Calculated properties

DFT-r2SCAN gives CsAgNpS3 (Cmcm, no. 63) a compression modulus of 33 GPa.

rev-vdW-DF2 gives ZrN (Fm-3m, no. 225) (keeping the TiN lattice) a mean density of states in a window of roughly ±0.2 eV centred on EF of 0.261 states/eV per atom, an average Fermi velocity of 12.13 10⁵ m/s, an unscreened plasma energy averaged over polarisation directions of 10.38 eV and a ⟨ρλ⟩ (orientational average) of 5.679 10⁻¹⁶ Ω m².

PET-OMat-S (machine-learned potential) predicts that HfPtSi (F-43m, no. 216) (remark: without LO-TO splitting) has an ω_max(Γ) of 258 cm⁻¹.

DFT-PBE gives the (001) facet of YO (Fm-3m, no. 225) (7.2-Å-thick slab) an avg. NN distance rNN of 2.384 Å, a distance between the top and bottom atomic planes of the slab of 4.920 Å and a closest atom–atom distance of 2.356 Å.

DFT-r2SCAN predicts that Li2Ir (P6/mmm, no. 191) has a formation energy of -0.22 eV atom⁻¹.

DFT-r2SCAN predicts that ReRh2Pt (P4/mmm, no. 123) has a calculated density of 17.02 g/cc, a formation energy ΔEcp relative to the most competing phases of 3 meV/atom, an E_coh of 6.18 eV atom⁻¹ and an electronic DOS g(EF) of 0.84 per eV per atom.

DFT-r2SCAN predicts that Mn3Si (Pm-3n) has a calculated density of 6.28 g/cc, an E_coh of 3.76 eV atom⁻¹ and an electronic DOS g(EF) of 0.64 per eV per atom. As measured, Mn3Si (cubic, Fm-3m) has a density of 6.6 g/cm³.

DFT-r2SCAN gives Li2NbS3 (P-1, no. 2) a calculated density of 3.33 g/cc, a formation energy ΔEcp relative to the most competing phases of 44 meV/atom and an E_coh of 4.44 eV atom⁻¹.

r2SCAN+rVV10 gives IrGeP (Pmn21, no. 31) a calculated density of 10.37 g/cc, a formation energy ΔEcp relative to the most competing phases of 7 meV/atom and an E_coh of 5.61 eV atom⁻¹.

PET-OMAD-S+D3(BJ) (machine-learned potential) gives a two-dimensional structure of La2GeBr2 (R-3m, no. 166) (2-layer slab) a cleaving energy of 0.39 J/m2.

DFT-r2SCAN gives rocksalt AgCl (Fm-3m, no. 225) a calculated density of 5.58 g/cc, a formation energy ΔEcp relative to the most competing phases of -51 meV/atom and an E_coh of 2.73 eV atom⁻¹. Measurements on AgCl (Fm-3m) find a density of 5.56 g/cm³ (single crystal, 293 K) and a cohesive energy of 127 kcal/mol.

DFT-r2SCAN gives LiTh6Pt3 (P63mc, no. 186) (NSP calculation) a formation energy of -0.63 eV atom⁻¹.

DFT-PBEsol gives NiCu2Al (F-43m, no. 216) (remark: without LO-TO splitting) an ω_max(Γ) of 315 cm⁻¹.

DFT-r2SCAN gives penroseite (NiSe2) (NSP calculation) a rigidity modulus of 39 GPa and a Young's modulus E of 100 GPa.

DFT-HSE06 gives Mg2P2Se6 (R-3) a calculated smallest direct gap of 2.92 eV.

DFT-HSE06 predicts that InBF4 (F-43m, no. 216) (remark: without LO-TO splitting) has an ω_max(Γ) of 1073 cm⁻¹.

r2SCAN+rVV10 predicts that SnP2O6 (C2, no. 5) has a calculated density of 3.74 g/cc and an E_coh of 5.23 eV atom⁻¹. Experimentally, SnP2O6 (amorphous) has a density of 3.38 g/cm³ (296 K).

DFT-PBEsol gives vacancy-ordered double perovskite Cs2SnCl6 (at 1.5 GPa) a lowest zone-center optical phonon frequency (negative if imaginary) of 57.07 cm⁻¹, an orientation-averaged phonon thermal conductivity at 300 K of 0.733 W m⁻¹ K⁻¹ and an isotopically pure lattice thermal conductivity κ_pure at 300 K, averaged over x, y and z of 0.737 W m⁻¹ K⁻¹.

PET-OMAD-S (machine-learned potential) predicts that AlBP2 (P-4m2, no. 115) (+2% axial strain in the [100] direction) has a mean atomic volume of 15.9 Å³ per atom.

DFT-r2SCAN predicts that CdHfMoO6 (P312, no. 149) has a calculated density of 6.983 g/cc, an avg. NN distance rNN of 1.984 Å, an a of 5.287 Å and a c-axis lattice parameter of 4.742 Å.

DFT-r2SCAN predicts that La4Ga3 (I-43d, no. 220) has a mean atomic volume of 29.6 Å³ per atom.

DFT-HSE06 gives neutral Ge_i in Si2GeN4 (P1, no. 1) (28 atoms per supercell) a calculated maximum gap around the Fermi energy of 2.333 eV and a calculated E_gap (HOMO-LUMO) of 1.963 eV.

G0W0@r2SCAN gives CaMg2P2 (P-3m1, no. 164) a calculated minimum direct gap minus fundamental gap from G0W0, excluding exciton binding of 0.99 eV.

DFT-PBEsol predicts that GaInN2 (R-3m, no. 166) has a mean atomic volume of 11.0 Å³ per atom.

DFT-PBEsol gives NbMoGe4 (P4/mmm) a mean atomic volume of 15.4 Å³ per atom.

PBE+D3(BJ) predicts that a sheet of NbS2 (P63/mmc) (1 layer) has a cleaving energy of 0.59 J/m2.

r2SCAN+U predicts that CaCoO2 (Fd-3m, no. 227) has a mean atomic volume of 11.5 Å³ per atom.

DFT-r2SCAN gives LiNiO2 (C2/m, no. 12) a mean atomic volume of 8.3 Å³ per atom.

the Bethe-Salpeter equation (on r2SCAN's bands) gives Cs3RhCl2F4 (I4/m) a BSE binding energy of the lowest singlet exciton of 3.265 eV, an energy difference ΔE between the first non-dark singlet state and the lowest singlet state of 2890 meV and an exciton singlet–triplet splitting of 577.7 meV.

LDA (VWN) predicts that SrPb (P4/mmm, no. 123) has a calculated electronic band gap of 0.00 eV.

PET-OMat-S+D3(BJ) (machine-learned potential) gives a two-dimensional structure of MoS2 (untwisted bilayer, S facing a hollow of the other layer) an adhesion energy between the two layers of 0.468 J/m2.

DFT-r2SCAN predicts that thenardite-type Cd2SiO4 has a calculated density of 6.01 g/cc, a formation energy ΔEcp relative to the most competing phases of -13 meV/atom and an E_coh of 4.67 eV atom⁻¹.